Calculated properties

Zn₃NCl₂I [Pm, #6] was studied in r2SCAN meta-GGA, where its cell volume V equals 155.4 Å³ and its number of formula units Z equals 1.

Within r2SCAN meta-GGA, CoMoF₆ [R3̄, #148] (remark: not the ground state) is found to have a cell volume V (hexagonal axes) of 318.4 Å³ and a number of atoms in the cell of 24.

Mg3Ir5Si2 [P4/mbm] was studied in r2SCAN meta-GGA, where its cell volume V equals 299.0 Å³ and its number of formula units Z equals 2.

Within WC, Al₂Ga₂PAs₂Sb [P1, #1] is found to have a cell volume V of 189.4 Å³ and a number of formula units Z of 1.